DFT results

AMSET (on r²SCAN's bands) run on orthorhombic Al4CO4 (aluminum tetraoxycarbide) in Cmc21 finished: photodiode electron mobility μn = 260.5 cm2/V·s, hole mobility in the photodiode = 2.6 cm2/V·s